Cl as an interstitial at the interface of C54-TiSi2(311) on Si(111), 1.3×10¹⁴ per cm² / r2SCAN (remark: another sort of site lies lower; the contact is strongly strained; an idealized interface; this method failed its lab check) / interstitial energy in the silicon interior with respect to the main interface site 1.76 eV / substitutional impurity energy in the second atomic plane of silicon, referenced to the principal interface site -1.10 eV / interstitial site energy at the interface, referenced to the main interface site 0.00 eV / energy of the impurity on an interstitial site within the C54-phase TiSi₂ interior, measured from the main interface site 3.16 eV / ΔE(X_Si, bulk C54-TiSi₂), referenced to the main interface site 0.36 eV